DFT results

Pd7Ge [Fm-3m] by r²SCAN -> incompressibility 182 GPa